First-principles data

## CaZnSn3O8 [P63mc]
HSE06 hybrid DFT results
calculated minimum direct energy gap: 3.45 eV
calculated band gap with SOC: 3.45 eV

## monoclinic Na3Ca2SbS6 [C2/m, No. 12]
r2SCAN meta-GGA results
calculated minimum direct energy gap: 1.35 eV
calculated band gap with SOC: 1.31 eV

## Dy3Ga5O12 [Ia-3d]
r2SCAN meta-GGA results
remark: 4f levels left out
calculated minimum direct energy gap: 4.20 eV

## triclinic (C4H6O2N2)(C2H2O4)·2H2O [P-1, No. 2]
HSE06 hybrid DFT results
calculated minimum direct energy gap: 5.44 eV
calculated band gap with SOC: 5.36 eV